First-principles data

According to HSE06 + SOC, the Ge1−xSnx (x = 0.09375)–GaAs0.4375P0.4375Sb0.125 heterointerface, coherently strained to (110)-oriented GaAs (remark: this method failed a lab check: barrier for electrons) has an electron barrier from the first layer into the second of 0.334 eV. At the DFT (PBEsol) level, GeMo3Si5 (I4mm, No. 107) shows a volume of 13.5 Å³/atom. According to r2SCAN+rVV10, CMgN2 (110) (I-42d, No. 122) has a surface energy of 0.62 J/m2. At the MS1 level, Y substituting for Hf in Hf2CSn (R-3m) (1 in 14) (remark: doubtful: it includes the strain energy of another functional's geometry) shows a substitution energy of 0.10 eV. At the HSE06 + SOC level, hole transport in BiLa (Fm-3m, No. 225) shows a Seebeck coefficient at 300 K (doping 1e+18 per cm³) of -10 μV/K, a Seebeck coefficient at 300 K (doping 1e+19 per cm³) of -10 μV/K, a Seebeck coefficient at 300 K (doping 1e+20 per cm³) of -9 μV/K and a Seebeck coefficient at 300 K (doping 1e+21 per cm³) of 21 μV/K. At the DFT (PBEsol) level, AcK2LuSe4 (P2/m, No. 10) (remark: without LO-TO splitting) shows a highest zone-center phonon frequency of 162 cm-1. At the PBE0 level, a Sr_Zr-La_Zr pair in m-O2Zr (remark: the host may rearrange around La_Zr–Sr_Zr(-1); the host may rearrange around Sr_Zr(0)) shows a binding energy (positive if they attract) (La_Zr(-1) + Sr_Zr(0) → La_Zr–Sr_Zr(-1)) of 0.72 eV. According to r2SCAN meta-GGA, Al3C2O5Sc3 (P6_3/mmc, No. 194) has an electron density of states mass of 1.9 m_e, an effective density of conduction states at 300 K of 6.7e+19 per cm³, a distance to the next conduction band of 0.00 eV, a hole mass of 0.58 m_e, a hole density of states mass of 1.6 m_e and an effective density of valence states at 300 K of 5.2e+19 per cm³. According to HSE06 + SOC, hexagonal GaTe (P6_3/mmc, No. 194) has a undoped Seebeck coefficient (600 K) of -63 μV/K. At the HISS level, CrO4Sn (100) (I-4m2, No. 119) (3.8 Å film) shows a largest spin moment on one atom of 1.743 μB. At the r2SCAN meta-GGA level, Heusler Cu2InTb shows a shear modulus of 43.8 GPa, a Young's modulus of 114 GPa, a Poisson ratio of 0.30, a density of 9.29 g/cm³, a hydrostatic bulk modulus of 95.6 GPa and a universal anisotropy index of 0.12. According to r2SCAN meta-GGA, NdOs2Si2 (I4/mmm, No. 139) has an electrons per atom (filled shells, Nd 5d) of 2.2, a band centre from the Fermi level (filled shells, Nd 5d) of -2.84 eV, an electrons per atom (filled shells, Os 5d) of 7.2, a band centre from the Fermi level (filled shells, Os 5d) of -2.64 eV, an electrons per atom (filled shells, Si 3p) of 2.8 and a band centre from the Fermi level (filled shells, Si 3p) of -3.82 eV.